DFT results

Crystal & Symmetry & Case & Functional & Remark & Result \\
\hline
Y4SnN3 & P63/mmc & - & r²SCAN & metallic, and in good metals electrons carry most of the heat & K/μ 1.47; longitudinal elastic wave velocity (vl) 6.29 km s⁻¹; transverse sound velocity 3.76 km s⁻¹; mean sound speed 4.16 km s⁻¹; Debye temperature 476 K; minimal lattice thermal conductivity (k_min) 1.1 W/mK \\
GeSe/WS2 heterobilayer & - & - & r²SCAN+rVV10 & - & interlayer binding energy per unit area 19.30 meV/Å²; interlayer distance d 3.302 angstrom; potential step due to the interface dipole -0.004 eV \\
In2AlF5 & I4mm & - & r²SCAN+rVV10 & - & V/N 18.6 Å³ per atom \\
CaCuAs & P63/mmc & arsenic vacancy, optimal growth conditions for forming the defect & r²SCAN with HSE06 band edges & further charges may be stable & E_f(q = +1, EF = E_VBM) 2.52 eV; E_f(q = 0, EF = E_VBM) 3.01 eV \\
SrAu5Si2Bi & P4/mmm & - & r²SCAN & - & real part of the dielectric function at 633 nm 0.97; imaginary part of the relative permittivity at 633 nm 30 \\
CuTe & P-3m1 & - & r²SCAN+rVV10 & - & electronic density of states at the Fermi level N(EF) 0.52 per eV per atom \\
ZnInAlTe2Se2 & P1 & - & r²SCAN and r²SCAN+rVV10 & signs depend on the cell's orientation & electro-optic tensor element r43 0.66 pm/V; electro-optic tensor element r23 -0.64 pm/V; electro-optic tensor element r32 0.60 pm/V; electro-optic tensor element r51 0.58 pm/V; electro-optic tensor element r31 0.55 pm/V; electro-optic tensor element r22 0.55 pm/V \\
Sc3RhAl3Si2 & P-62m & - & r²SCAN & - & Drude plasma frequency 2.8 eV; rms electron speed at EF 0.41 ×10⁶ m/s; electron–phonon coupling-weighted log-average phonon energy ħω_log 24 meV; ħω̄_2 27 meV; λ⟨ω²⟩ 220 meV²; phonon energy at which the cumulative electron-phonon coupling λ(ω) reaches half its total 23 meV \\
Ca6Ga5 & Immm & - & r²SCAN & - & optical absorption per unit volume of a small spherical particle in water between 400 and 700 nm 28 μm²/μm³; optical absorption per unit volume of a small spherical particle in water between 700 and 1350 nm 5.4 μm²/μm³ \\
tetragonal SiS2 & I-42d & Pt on Si's site & r²SCAN, against HSE06's band edges & - & donor ionisation energy (EC − ED) 3.30 eV; acceptor charge transition level referenced to the VBM 1.90 eV; depth of the defect's deepest level from the nearer band edge 1.90 eV \\
LaAgSn2Se4 & P2/m & - & HSE & - & calculated band gap Eg 1.06 eV \\
bilayer of Pb2Bi2S5 & - & - & r²SCAN+rVV10 & this method failed a lab check: work of separation & W_sep 0.283 J/m^2 \\
CeAm2O4 & Pbam & - & r²SCAN+U & - & electronic density of states at the Fermi level N(EF) 1.13 per eV per atom \\
Tl3TbEr2Se6 & C2/m & - & r²SCAN+rVV10 & - & electron effective mass 0.74 mₑ \\
Ag2V3TeS6 & Amm2 & - & r²SCAN & - & electronic density of states at the Fermi level N(EF) 0.36 per eV per atom \\
(11-20) Mg3ReH7 surface & P63/mmc & terminated by a half layer of H over Mg3ReH3 & r²SCAN & - & outward relaxation of surface H atoms relative to the slab center 0.05 angstrom \\
Sr2FeAs2O6 & C2/m & - & r²SCAN+U & - & elastic constant C44 10.7 GPa; elastic constant C55 45.0 GPa; elastic constant C66 41.7 GPa; elastic constant C15 23.0 GPa; elastic constant C25 -2.2 GPa; elastic constant C35 -2.9 GPa \\
K2PaF7 & C2/c & - & r²SCAN & - & K/μ 2.72; longitudinal elastic wave velocity (vl) 3.49 km s⁻¹; transverse sound velocity 1.73 km s⁻¹; mean sound speed 1.94 km s⁻¹; Debye temperature 233 K; minimal lattice thermal conductivity (k_min) 0.63 W/mK \\
TiVF6 & Fm-3m & - & HSE & - & calculated smallest direct band-gap energy Eg,dir 1.42 eV \\
GaSb(110)/MgO(100) stack & - & - & r²SCAN+rVV10 with HSE06 band edges & - & VBO (GaSb relative to MgO) 1.84 eV; CBO (GaSb relative to MgO) -4.23 eV \\
(10-10) Ni6Cu3Sn2Sb surface & P-3m1 & 7.2 Å thick layer & optPBE-vdW & - & work function Φ 4.77 eV \\
Fe2GeI8 & C2/m & - & HSE & - & calculated smallest direct band-gap energy Eg,dir 1.72 eV; calculated band gap in the presence of spin-orbit coupling 1.66 eV \\
La2Pd4Sn3Bi & P-4m2 & - & r²SCAN & - & spectral width of the indefinite-permittivity range 0.00 eV; mean ε2 over 800–2500 nm (interband only, no Drude term) 31 \\
SiN1.333 glass & - & bromine substituting for nitrogen & HSE & this method failed its lab check in oxides; a learned potential made the glass & standard deviation of the thermodynamic transition level ε(+2/0) with respect to the VBM, over sites 0.39 eV \\